Computed values

Pb$_7$Bi$_4$Se$_{13}$ (C2/m, No. 12) by vdW-DF-cx → unit cell volume (48 atoms) 1383 Å³
Au$_5$Ni (P4/mmm, No. 123) by PET-OMat-S (machine-learned potential) → unit cell volume 100.2 Å³, number of formula units Z 1
Ca$_6$GeO$_8$ (Fm-3m, No. 225) by r²SCAN → unit cell volume 830.4 Å³, number of formula units Z 4
RbMn$_2$P$_2$H (I4mm, No. 107) by r²SCAN → unit cell volume (Z = 2) 231.5 Å³, volume per atom 19.29 Å³
NbAl (P4/nmm) by TM → unit cell volume 68.18 Å³, number of atoms in the cell 4
GaAl$_3$As$_2$Sb$_2$ (Cm, No. 8) by r²SCAN → unit cell volume 415.4 Å³, number of formula units Z 2
Sr$_4$In$_2$P (I4$_1$/amd, No. 141) by MACE-MPA-0 (machine-learned potential) → unit cell volume (28 atoms) 1059 Å³
CaBaTi$_2$O$_6$ (Pmm2, No. 25) by PBE → unit cell volume (10 atoms) 130.6 Å³